Simulation summary

At the revTPSS level, In2AlPAs2 (space group P-3m1) (remark: doubtful: it includes the strain energy of another functional's geometry) shows a formation enthalpy of -0.11 eV per atom.
According to r2SCAN+rVV10, Hg2CdSeS2 (space group Cmc21) has a bulk modulus K of 59 GPa.
According to r2SCAN, Ti2S3 (space group Cc) has a number of electrons in occupied 3d states per Ti atom of 2.8, a band center ε_3d − E_F of occupied Ti states of -3.12 eV, a number of electrons in occupied 3p states per S atom of 4.6 and a band center ε_3p − E_F of occupied S states of -4.17 eV.
According to r2SCAN, ErNd3Rb4O8 (space group R-3m) has a conduction-band effective mass of 0.64 mₑ.